| formula | space group | system | measured | functional | remark | result |
|---|---|---|---|---|---|---|
| Ag₄Sn₂Te₅ | R3̄m | - | - | r²SCAN+rVV10 | - | intraband plasma frequency 2.50 eV; rms band velocity at the Fermi level 3.80 ×10⁵ m/s; product of electrical resistivity ρ and carrier mean free path λ 33.7 ×10⁻¹⁶ Ω m²; minimum plasma frequency 1.59 eV; max. plasma freq. 2.85 eV; ρ_0λ along the best axis 26.6 ×10⁻¹⁶ Ω m² |
| HfPt | Pnma | - | - | DFT (r2SCAN) | - | intraband plasma frequency 3.30 eV; rms band velocity at the Fermi level 3.62 ×10⁵ m/s; product of electrical resistivity ρ and carrier mean free path λ 17.8 ×10⁻¹⁶ Ω m²; minimum plasma frequency 3.08 eV; max. plasma freq. 3.63 eV; ρ_0λ along the best axis 15.7 ×10⁻¹⁶ Ω m² |
| ThSnI₆ | P3̄1c | - | - | r²SCAN+rVV10 | - | average Bader volume of Th 23.2 Å³; average Bader volume of Sn 25.1 Å³; average Bader volume of I 49.6 Å³ |
| Ni₂CuZn₃ | P4/mmm | - | - | DFT (r2SCAN) | - | bulk modulus B 155 GPa |
| MnTa7Nb8S8 | P4mm | - | - | r²SCAN+rVV10 | - | theoretical density 9.56 g/cm³; decomposition energy ΔE_d (compound minus competing phases) 51 meV per atom; cohesive energy (E_coh) 6.61 eV atom⁻¹; N(E_F) 0.54 per eV per atom |
| BaLaAuTe₃ | Cmcm | - | - | hybrid DFT (HSE06) | - | computed E_g 1.38 eV |
| ScPtSn | P6̄2m | - | - | DFT (r2SCAN) | - | DOS(E_F) (with SOC) 0.31 per eV per atom |
| V₃MnGa₂C₂ | P3m1 | - | - | SCAN | - | magnetic moment per atom 0.34 μB per atom |
| CaAu₂GaGe | P4/nmm | - | - | DFT (r2SCAN) | - | color coordinate L* 79; CIELAB a* -3; b* value 8; chroma in the CIE L*a*b* colour space 8 |
| NiNbGe₂ | P4/nmm | - | - | hybrid DFT (HSE06) | - | magnetic moment per atom 0.18 μB per atom |
| LiGe₃SbTe₅ | R3m | - | - | r²SCAN+rVV10 | - | κ_L along the highest-κ direction at 300 K (r2SCAN, BTE) 1.25 W/(m·K); Δκ_L/κ_L from natural to isotopically pure composition (r2SCAN+vdW, 300 K) 0.7 % |
| SnBiSe3 | P21/m | - | - | DFT (r2SCAN) | - | V/N 29.4 A^3/atom |
| Cd₂ScSbO₆ | R3 | - | - | DFT (r2SCAN) | - | minimum Sb–O interatomic distance 1.98 Å; minimum Sc–O interatomic distance 2.08 Å; minimum Cd–O interatomic distance 2.21 Å |
| L12 TiPd₃ | Pm3̄m | under biaxial strain of +2% in the (001) plane | - | DFT (PBEsol) | - | frequency of the lowest Γ-point optical mode (negative values denote imaginary frequencies) 123.5 cm-1 |
| Ga₄Al₄Sb₅As₃ | P3m1 | - | - | optPBE-vdW | - | V/N 27.9 A^3/atom |
| RbTcF₆ | R3̄m | - | - | DFT (r2SCAN) | - | E_hull 0.0 meV per atom; cohesive energy (E_coh) 4.14 eV atom⁻¹; theoretical density 3.77 g/cm³ |
| SrRu2BP | I4mm | - | - | DFT (r2SCAN) | - | V/N 17.4 A^3/atom |
| Sr2ZrIrO6 | I4/m | - | - | DFT (r2SCAN) | has imaginary modes; without LO-TO splitting | ω_max(Γ) 817 cm-1 |
| AgZnSb | C2/m | - | - | DFT (r2SCAN) | - | EFG tensor eigenvalue V_zz for Sb -10.3 ×10²¹ V/m²; asymmetry parameter of the electric field gradient at Sb 0.12; modulus of the antimony nuclear quadrupole coupling e²Qq/h 136 MHz; highest pure quadrupole resonance frequency of antimony 40.6 MHz |
| La4O4ICl3 | P4mm | - | - | hybrid DFT (HSE06) | - | computed E_g 4.82 eV |
| Hf₂TiNiIr₂Al₃ | Amm2 | - | - | DFT (r2SCAN) | - | average Bader volume of Hf 13.2 Å³; average Bader volume of Ti 10.1 Å³; average Bader volume of Ni 24.4 Å³; average Bader volume of Ir 27.9 Å³; average Bader volume of Al 8.8 Å³ |
| SrNi₂TeO₆ | R3 | - | - | r²SCAN+U | - | E_hull 67 meV per atom; theoretical density 5.94 g/cm³; E_form (SOC) -1.677 eV atom⁻¹ |
| junction between Ga₀.₁₂₅Al₀.₈₇₅As and Ga₀.₅In₀.₅P on AlAs(001) | - | - | - | HSE06+SOC | - | conduction band discontinuity ΔE_c (positive if higher in Ga0.5In0.5P) -0.036 eV; valence band discontinuity ΔE_v (positive if higher in Ga0.125Al0.875As) -0.020 eV; computed E_g(Ga0.125Al0.875As) 1.983 eV; computed E_g(Ga0.5In0.5P) 1.926 eV |
| Ta₃Si | Pnma | - | Ta3Si (A15, Pm-3n): band gap 0 eV (a metal, no gap) | DFT (r2SCAN) | - | computed band gap including spin-orbit coupling 0.00 eV |
| CeNiPdP₂ | P4/nmm | - | - | DFT (r2SCAN) | - | ΔE_f -1.09 eV atom⁻¹ |
| SmCoGe | Pnma | - | - | DFT (r2SCAN) | - | orbital-resolved DOS at E_F for Sm 5d (eV⁻¹ per Sm atom) 0.55; orbital-resolved DOS at E_F for Co 3d (eV⁻¹ per Co atom) 0.93; orbital-resolved DOS at E_F for Ge 4s (eV⁻¹ per Ge atom) 0.020; orbital-resolved DOS at E_F for Ge 4p (eV⁻¹ per Ge atom) 0.34 |
| MgNb2S4 | Pnnm | at 600 K | - | DFT (r2SCAN) | - | median mean free path Λ of thermal energy carriers 21 nm; median phonon group velocity (heat-carrying modes) 3.5 km/s; median lifetime of heat-carrying phonons 6.0 ps |
| SrLaMnNbO₆ | Pc | - | - | Boltzmann equation in r²SCAN+U | - | κ_C/(κ_P + κ_C) at T = 300 K (r2SCAN+U phonon BTE) 18.00 %; average frequency-normalised phonon broadening at 300 K from r2SCAN+U Boltzmann transport calculations 3.50 % |
| Zn2Sn2SbP3 | C2 | at 300 K | - | r²SCAN+rVV10 | - | lattice contribution to the thermal conductivity 18 W/(m·K); lattice thermal conductivity without isotope scattering 20 W/(m·K); κ_ph with boundary scattering for 100 nm grains 6.4 W/(m·K); lattice thermal diffusivity α_L 12 mm²/s; volumetric heat capacity at constant volume 1.56 MJ/(m³ K); anharmonic linewidth/frequency (heat-capacity-weighted, %) 0.52 |
| W4Si3Ge5 | Imm2 | at 15 GPa | - | DFT (PBEsol) | - | frequency of the lowest Γ-point optical mode (negative values denote imaginary frequencies) 130.6 cm-1 |
| A15 V₃Ir (110) | - | outermost layer V, subsurface Ir | - | DFT (r2SCAN) | - | workfunction 3.97 eV |
| Hf₃Zr₃Al₂C₂ | Cm | - | - | DFT (r2SCAN) | - | DOS near E_F (about ±0.4 eV) 0.574 states/eV per atom; energy of mixing ΔE_mix (reference states: Zr₃AlC and Hf₃AlC, both in space group Cmcm) 0.749 meV per atom |